First-principles data

1. orthorhombic Ga₂VO₄ in Imma: PBEsol+DMFT at 600 K, paramagnetic largest unscreened (instantaneous) local moment along one axis within DMFT 2.98 μB, maximum persistent local moment μ_loc (one Cartesian component, paramagnetic DMFT) 2.90 μB, paramagnetic DFT+DMFT gap 0.4 eV
2. gamma-nickel orthosilicate: PBEsol+DMFT at 600 K, paramagnetic largest unscreened (instantaneous) local moment along one axis within DMFT 1.91 μB, maximum persistent local moment μ_loc (one Cartesian component, paramagnetic DMFT) 1.88 μB, paramagnetic DFT+DMFT gap 5.6 eV